Task: estimate the r²SCAN+rVV10 result for AuNa2RbSi4 (space group Pmmn, orthorhombic).
Answer: shear modulus μ 17.2 GPa and modulus of elasticity in tension 43.5 GPa

Task: estimate the GGA-PBE result for Pd3Ga2 (space group Pnma).
Answer: shear modulus μ 34.2 GPa and modulus of elasticity in tension 93 GPa

Q: What does GGA-PBE give for pyrite-type platinum diphosphide (space group Pa-3, cubic)?
A: The shear modulus μ is 118 GPa and the modulus of elasticity in tension is 289 GPa.

Q: What does GGA-PBE give for RuTbGe (space group Pnma, orthorhombic)?
A: The shear modulus μ is 46.7 GPa and the modulus of elasticity in tension is 124 GPa.